crystal & space group & functional & result \\
\hline
InGaTeSe & R3m & r²SCAN & volume of the unit cell (hexagonal axes, 12 atoms) 375.5 Å³ \\
La₇Y & P6̄m2 & r²SCAN & volume of the unit cell 304.0 Å³; number of atoms in the cell 8 \\
La₂AgCu & Fm3̄m & HSE & volume of the unit cell 429.6 Å³; number of atoms in the cell 16; volume per atom 26.85 Å³ \\
Al₂Sb₃F₁₅ & R3 & r²SCAN & volume of the unit cell (hexagonal axes) 888.6 Å³; number of atoms in the cell 60 \\
Heusler Au₂HfIn & - & LDA & volume of the unit cell (Z = 4) 291.8 Å³; volume per atom 18.24 Å³ \\
Sr₂AuO₂I & R3̄m & MACE-MPA-0 (machine-learned potential) & volume of the unit cell (hexagonal axes, 18 atoms) 460.4 Å³ \\
PaHfSe₄ & P2/m & r²SCAN & volume of the unit cell 175.9 Å³; number of formula units Z 1; volume per atom 29.31 Å³ \\
Re₂O₅(OH) & Amm2 & r²SCAN & volume of the unit cell (18 atoms) 214.4 Å³ \\
Ca₄N₂ClI & R3̄m & r²SCAN & volume of the unit cell (hexagonal axes, 24 atoms) 502.7 Å³ \\
TaGa₃ & Pm3̄m & rSCAN & volume of the unit cell 63.23 Å³; number of atoms in the cell 4 \\
InGa₂AlAs₄ & R3m & r²SCAN & volume of the unit cell (hexagonal axes) 580.0 Å³; number of atoms in the cell 24 \\
TiTe₃ (titanium tritelluride) & P4/mmm & r²SCAN & volume of the unit cell 115.5 Å³; number of atoms in the cell 4; volume per atom 28.87 Å³ \\
BeAl₄B₂O₁₀ & P2₁/c & r²SCAN & volume of the unit cell 266.9 Å³; number of atoms in the cell 34 \\
MgCaSTe & Amm2 & MS-B86bl & volume of the unit cell (Z = 2) 223.3 Å³ \\
C₁₀H₁₄S₂ & C2/c & r2SCAN+rVV10 & volume of the unit cell (104 atoms) 994.2 Å³ \\
CsC8 & P6/mmm & r²SCAN & volume of the unit cell (Z = 1) 128.6 Å³; volume per atom 14.29 Å³ \\
KNaLiNiO₂ & I4̄m2 & HSE & volume of the unit cell 179.4 Å³; number of atoms in the cell 12 \\
Al₃PBi₂ & P3m1 & vdW-DF3-opt1 & volume of the unit cell (6 atoms) 167.0 Å³ \\
Li3Np3TiS8 & R-3m & r²SCAN & volume of the unit cell (hexagonal axes) 976.1 Å³; number of formula units Z 3 \\
Pt₄Ag₂Se₃S₃ & P3m1 & PET-OMat-S+D3(BJ) (machine-learned potential) & volume of the unit cell 226.4 Å³; number of atoms in the cell 12; volume per atom 18.87 Å³ \\
CdHgSb₄S₈ & C2/m & r2SCAN+rVV10 & volume of the unit cell 688.5 Å³; number of atoms in the cell 28 \\
MgHgTeSe & Pm & WC & volume of the unit cell 239.8 Å³; number of atoms in the cell 8; volume per atom 29.97 Å³ \\
LaAu₄As & F4̄3m & r²SCAN & volume of the unit cell (Z = 4) 501.1 Å³ \\
orthorhombic molybdenum hexafluoride & - & rev-vdW-DF2 & volume of the unit cell (28 atoms) 409.8 Å³; volume per atom 14.63 Å³ \\